Computed values

r2SCAN meta-GGA predicts that BaNi₂Cu in #160 has a Cu quadrupolar coupling magnitude of 37.7 MHz and a max. NQR freq. (Cu) of 18.8 MHz. r2SCAN meta-GGA predicts that BaLa₂CdO₅ in #140 has a La quadrupolar coupling magnitude of 28.8 MHz, a max. NQR freq. (La) of 5.70 MHz, an electric field gradient Vzz at Cd of -12.3 ×10²¹ V/m² and a ηQ(Cd) of 0.00. r2SCAN meta-GGA predicts that V2Ru2Ge in R-3m has a Ru quadrupolar coupling magnitude of 34.1 MHz, a max. NQR freq. (Ru) of 10.2 MHz, an electric field gradient Vzz at Ge of 2.11 ×10²¹ V/m², a ηQ(Ge) of 0.00, a Ge quadrupolar coupling magnitude of 9.99 MHz and a max. NQR freq. (Ge) of 1.67 MHz. r2SCAN meta-GGA predicts that Hf2CoZn in P4/mmm has a Co quadrupolar coupling magnitude of 7.14 MHz, a max. NQR freq. (Co) of 1.53 MHz, an electric field gradient Vzz at Zn of 0.36 ×10²¹ V/m², a ηQ(Zn) of 0.00, a Zn quadrupolar coupling magnitude of 1.07 MHz and a max. NQR freq. (Zn) of 0.321 MHz. r2SCAN meta-GGA predicts that Cs₄KF₅ in #87 has a K quadrupolar coupling magnitude of 2.98 MHz and a max. NQR freq. (K) of 1.49 MHz. r2SCAN meta-GGA predicts that Y3NiZn3Ge2 in P-62m has a Ge quadrupolar coupling magnitude of 48.4 MHz and a max. NQR freq. (Ge) of 8.06 MHz. r2SCAN meta-GGA gives Ca₂PdGa in #11 a Ga quadrupolar coupling magnitude of 14.1 MHz and a max. NQR freq. (Ga) of 7.08 MHz. r2SCAN meta-GGA gives CrPd₁₄Bi in #123 a Bi quadrupolar coupling magnitude of 54.5 MHz and a max. NQR freq. (Bi) of 9.09 MHz. r2SCAN meta-GGA predicts that PdCu2Au2Zn2 in C2/m has a Cu quadrupolar coupling magnitude of 11.4 MHz, a max. NQR freq. (Cu) of 5.74 MHz, an electric field gradient Vzz at Zn of 1.25 ×10²¹ V/m², a ηQ(Zn) of 0.88, a Zn quadrupolar coupling magnitude of 3.68 MHz and a max. NQR freq. (Zn) of 0.993 MHz. r2SCAN meta-GGA predicts that KZn2Ge2 in I4/mmm has a Zn quadrupolar coupling magnitude of 6.57 MHz, a max. NQR freq. (Zn) of 1.97 MHz, an electric field gradient Vzz at Ge of 3.35 ×10²¹ V/m², a ηQ(Ge) of 0.00, a Ge quadrupolar coupling magnitude of 15.9 MHz and a max. NQR freq. (Ge) of 2.64 MHz. r2SCAN+U+rVV10 predicts that CsCo₂Cl₆ in #12 has a Co quadrupolar coupling magnitude of 92.1 MHz and a max. NQR freq. (Co) of 19.7 MHz. r2SCAN+rVV10 predicts that CsTmZnTe3 in Cmcm has a Zn quadrupolar coupling magnitude of 7.68 MHz and a max. NQR freq. (Zn) of 2.18 MHz. r2SCAN meta-GGA predicts that MgZr₂In₃ in #65 has a Zr quadrupolar coupling magnitude of 16.2 MHz and a max. NQR freq. (Zr) of 4.80 MHz. r2SCAN meta-GGA gives Ni9Ge2S2 in I-4m2 a S quadrupolar coupling magnitude of 3.94 MHz and a max. NQR freq. (S) of 2.02 MHz. r2SCAN+rVV10 gives Cs₂BaNp₂S₇ in #139 a Ba quadrupolar coupling magnitude of 9.74 MHz and a max. NQR freq. (Ba) of 4.91 MHz. r2SCAN+rVV10 gives Hf3ZrSe8 in R-3m a Zr quadrupolar coupling magnitude of 8.17 MHz and a max. NQR freq. (Zr) of 2.45 MHz.